DFT results

Crystal  Theory  Result
ScPdSb(110) deposited on ZnAs(010)  r²SCAN+rVV10  separation work 1.34 J m⁻²; shortest interatomic distance across the interface 2.47 Å; interfacial dipole -0.39 eV
Ca₄P₂O(101) deposited on Ba₂CaWO₆(110)  r²SCAN+rVV10  separation work 1.42 J m⁻²; shortest interatomic distance across the interface 2.32 Å; interfacial dipole -0.0509 eV
P42/mnm SnO2(100) on C2/c LuNbO4(110)  r²SCAN+rVV10  separation work 1.45 J m⁻²; shortest interatomic distance across the interface 2.06 Å; interfacial dipole 1.79 eV
Ta₃S₂(010) deposited on Cu(100), lattice match 4  r²SCAN+rVV10  separation work 1.08 J m⁻²; shortest interatomic distance across the interface 2.24 Å; work function difference (Ta₃S₂ minus Cu) 0.372 eV